| Compound | Space group | Case | Method | Result | experiment |
|---|---|---|---|---|---|
| intermetallic TiCu3Zn4 | P4/mmm | - | PBEsol | lowest ω_opt(Γ) (< 0 if imaginary) 98.44 cm^-1; basal-plane ρe-ph at 300 K 19.37 μΩ-cm; phonon-limited electrical resistivity ρc at 300 K 32.96 μΩ-cm; electron-phonon mass enhancement parameter λ 0.389; electronic mean free path at T = 300 K 6.021 nm | - |
| Al3PAs2 | P3m1 | - | GFN1-xTB (tight binding) | lowest ω_opt(Γ) (< 0 if imaginary) 45.46 cm^-1 | - |
| magnesium mercury selenide MgHgSe2 | P3m1 | - | r²SCAN | lowest ω_opt(Γ) (< 0 if imaginary) 18.88 cm^-1 | - |
| intermetallic Sr2Ca3Ir2 | C2/m | - | HSE06 | lowest ω_opt(Γ) (< 0 if imaginary) 55.04 cm^-1 | - |
| RbLi2BN2 | I4/mmm | - | PET-OMAD-S+D3(BJ) (machine-learned potential) | lowest ω_opt(Γ) (< 0 if imaginary) 91.99 cm^-1 | - |
| intermetallic Zr5Al | Cmmm | - | HSE06 | lowest ω_opt(Γ) (< 0 if imaginary) 105.5 cm^-1 | - |
| LaAgOSe | P4/nmm | -1% uniaxial strain along [001] | MACE-MPA-0 (machine-learned potential) | lowest ω_opt(Γ) (< 0 if imaginary) 41.23 cm^-1 | - |
| sodium indium telluride NaInTe2 | C2 | - | PBEsol | lowest ω_opt(Γ) (< 0 if imaginary) 43.58 cm^-1 | - |
| 8H-SiC | - | +0.5% biaxial strain parallel to (0001) | PBEsol | lowest ω_opt(Γ) (< 0 if imaginary) 109.7 cm^-1; average lattice thermal conductivity at 300 K 327.6 W m⁻¹ K⁻¹; lattice thermal conductivity κ⊥ (normal to c) at 300 K 368.5 W m⁻¹ K⁻¹; κL,c(300 K) 245.8 W m⁻¹ K⁻¹; lattice thermal conductivity (κxx + κyy + κzz)/3 at 300 K with one isotope per element 368.4 W m⁻¹ K⁻¹ | unstrained SiC (4H, P63mc): thermal conductivity = 345 W/(m K) (single crystal, along c, 300 K, semi-insulating); unstrained SiC (6H, P63mc): thermal conductivity = 5 W/(cm K), or 500 W/(m K) (300 K), thermal conductivity = 4.9 W/(cm K) (in the basal plane, 298 K) |
| intermetallic Pt8NiPd | P4/m | +0.8% biaxial strain parallel to (001) | EAM (force field) | lowest ω_opt(Γ) (< 0 if imaginary) 76.69 cm^-1 | - |
| calcium aluminum gallium selenide CaAlGaSe4 | Ama2 | - | MACE-MPA-0 (machine-learned potential) | lowest ω_opt(Γ) (< 0 if imaginary) 31.34 cm^-1 | - |
| KBSiS4 | I-4 | - | PET-OMAD-S (machine-learned potential) | lowest ω_opt(Γ) (< 0 if imaginary) 66.78 cm^-1; average lattice thermal conductivity at 300 K 2.094 W m⁻¹ K⁻¹; lattice thermal conductivity κ⊥ (normal to c) at 300 K 2.433 W m⁻¹ K⁻¹; κL,c(300 K) 1.415 W m⁻¹ K⁻¹; lattice thermal conductivity (κxx + κyy + κzz)/3 at 300 K with one isotope per element 2.099 W m⁻¹ K⁻¹ | - |
| scandium copper oxide Sc3CuO6 | P-1 | +3% biaxial strain parallel to (010) | PBEsol | lowest ω_opt(Γ) (< 0 if imaginary) 148.8 cm^-1 | - |
| intermetallic ScPtPdIn | F-43m | - | PBEsol | lowest ω_opt(Γ) (< 0 if imaginary) 84.41 cm^-1 | - |
| Cd3GeI8 | R-3m | -0.5% biaxial strain parallel to (0001) | rVV10 | lowest ω_opt(Γ) (< 0 if imaginary) 33.91 cm^-1 | - |
| vanadium sulfide VS | Pnma | - | PBEsol | lowest ω_opt(Γ) (< 0 if imaginary) 131.2 cm^-1 | - |